Compound & Space group & Case & Functional & Remark & Surface energy per unit area [J m-2] \\
\hline
(110)-oriented AlIn$_{2}$AgLi$_{2}$Te$_{6}$ surface & I-42d, tetragonal & - & r²SCAN & - & 0.33 \\
calcium molybdenum oxide (Ca$_{3}$MoO$_{6}$) & R-3, rhombohedral & (11-20) surface & r²SCAN & may be polar & 1.81 \\
(203)-oriented P$_{2}$O$_{3}$F$_{4}$ surface & Cmcm, orthorhombic & - & r2SCAN+rVV10 & perhaps lowered by a distortion & 0.06 \\
Ni-Cu compound Ni$_{3}$Cu$_{5}$ & Cmmm, orthorhombic & (010) surface & r²SCAN & - & 2.02 \\
(11-20)-oriented NbTiCAs surface & P-6m2, hexagonal & 4.9 Å slab & optB88-vdW & doubtful: it includes the strain energy of another functional's geometry & 2.34 \\
Ca2MgS3 & C2/m & (10-1) surface & r²SCAN & - & 0.48 \\
(101)-oriented ZnSrAsF surface & P4/nmm, tetragonal & Sr-terminated, with ZnF beneath & r²SCAN & - & 0.71 \\
(010)-oriented GaAgP$_{2}$S$_{6}$ surface & P2$_{1}$, monoclinic & - & r2SCAN+rVV10 & - & 0.14 \\
(40-1)-oriented SbAsTe$_{3}$ surface & C2/m, monoclinic & - & r2SCAN+rVV10 & - & 0.28 \\
(101)-oriented Be$_{4}$Si$_{3}$P$_{2}$Se$_{3}$ surface & P-4m2, tetragonal & - & r²SCAN & may be polar & 1.10 \\
iridium germanide (Ir$_{3}$Ge) & I4/mcm, tetragonal & (001) surface & r²SCAN & - & 2.39 \\
magnesium vanadium molybdenum nitride (MgVMo$_{3}$N$_{6}$) & P-6c2, hexagonal & (0001) surface & GGA-PBEsol & - & 2.12 \\